crystal  symmetry  case  method  remark  result
Y3InO6  #148  Mg_In defect, site 3a: 0 0 0  r2SCAN with HSE06 band edges  -  no-phonon line energy for electron trapping by the defect in charge state 0 4.13 eV; Franck–Condon shift for electron capture at charge 0 1.11 eV; ⟨ħω⟩ (e⁻ capture, initial q = 0) 54 meV; lower bound on the electron–phonon coupling strength (Huang–Rhys S) for electron capture at defect charge 0 20.6; classical barrier for nonradiative electron capture in the 0 charge state 2.06 eV; peak emission energy E_em for electron capture at charge 0 (if radiative) 3.02 eV
Au(001) on CaF2(110) (fluorite structure)  -  -  r2SCAN+rVV10  this method failed a lab check: a work of adhesion's change between two substrates  work of separation 0.50 J m-2; W_ad (capped at 2γ_metal) 0.50 J m-2; wetting angle θ 130 deg
CuZnV2O7  C2  -  r2SCAN shifted to the HSE06 gap  -  refractive index extrapolated to infinite wavelength 2.02; electronic dielectric constant 4.09; real refractive index (589 nm) 2.08; double refraction at long wavelengths 0.167; birefringence (λ = 589 nm) 0.188; Abbe no. 23
La2Cd2Ge  #63  [100] axis strained by +1.5%, remaining dimensions unchanged  DFT-r2SCAN  -  computed bandgap energy 0.00 eV
YMg4Ni  #51  -  DFT-r2SCAN  -  L* 86; CIELAB a* -2; CIE b* 3; C* 4
CaMn2ZrO6  #146  -  r2SCAN+U  -  Zr quadrupolar coupling magnitude 42.4 MHz; highest zero-field quadrupole resonance frequency of the Zr nuclei 12.7 MHz
CaCe2O4  #227  -  MACE-MPA-0+D3(BJ) (machine-learned potential)  -  ΔE_f -3.29 eV per atom
HfZrO4  #7  (F_O + Sc_Hf) complex, chemically ordered alloy  DFT-HSE06  -  spin magnetic moment in the +1 charge state 1 μB; spin magnetic moment in the 0 charge state 0 μB; spin magnetic moment in the -1 charge state 1 μB; spin magnetic moment in the -2 charge state 0 μB
Sr2AsCl  #166  +3% biaxial strain parallel to (0001), zero out-of-plane strain  vdW-DF2  -  computed bandgap energy 0.90 eV
SiO2/Y2O3-doped HfO2 glass (13.3 mol% SiO2 and 2.6 mol% Y2O3)  -  -  r2SCAN+rVV10  a learned potential made the glass; this method failed its lab check; its conductivities tend to be low  vibrational thermal conductivity at 100 K in the Allen–Feldman model 0.384 W/mK; vibrational thermal conductivity at 150 K in the Allen–Feldman model 0.527 W/mK; vibrational thermal conductivity at 200 K in the Allen–Feldman model 0.635 W/mK; vibrational thermal conductivity at 250 K in the Allen–Feldman model 0.713 W/mK; vibrational thermal conductivity at 400 K in the Allen–Feldman model 0.843 W/mK; vibrational thermal conductivity at 500 K in the Allen–Feldman model 0.883 W/mK
MnV4Te4  #8  -  r2SCAN+rVV10  -  mass per unit volume 6.43 g/cm³; energy relative to competing phases 66 meV/atom; atomization energy per atom 4.21 eV per atom
KTbP4O12  #4  -  DFT-r2SCAN  signs depend on the cell's orientation  linear EO (Pockels) coefficient r61 -0.06 pm/V; linear EO (Pockels) coefficient r63 0.03 pm/V